Calculated properties

Calculations on the Th 4f7/2 photoelectron line of monoclinic Tl3ThBr7 (space group #8) with HSE yield an E_B measured from E_VBM of 330.44 eV.